Calculations on Ti3TaN2 (space group Cmcm, No. 63) with r2SCAN+DMFT at 600 K yield a magnetic-ion share of the DMFT DOS at the gap edge where that share is smaller (0 if gapless or if a wide band sets the gap) of 0.00 %. Calculations on MgTi4Mn2 (space group I4/mmm, No. 139) (double counting: fixed, bands: r2scan, kelvin: 600) with r2SCAN+DMFT at 600 K with a fixed double counting yield a magnetic-ion share of the DMFT DOS at the gap edge where that share is smaller (0 if gapless or if a wide band sets the gap) of 0.00 %. With r2SCAN+DMFT at 600 K, we obtain for Ag4Cu5O10 (space group P-1) a magnetic-ion share of the DMFT DOS at the gap edge where that share is smaller (0 if gapless or if a wide band sets the gap) of 0.00 %. With PBEsol+DMFT at 600 K, we obtain for Ca4MnO5 (space group C2/m, No. 12) (double counting: following, bands: pbesol, kelvin: 600) a magnetic-ion share of the DMFT DOS at the gap edge where that share is smaller (0 if gapless or if a wide band sets the gap) of 22 % and a site-averaged persistent magnetic moment μ_Mn in DMFT of 4.87 Bohr magnetons.